DFT results

compound; symmetry; theory; Sommerfeld parameter γ [mJ/(mol K²)]
Ru5CoAl4; P4/mmm; PBEsol+DMFT; 43.49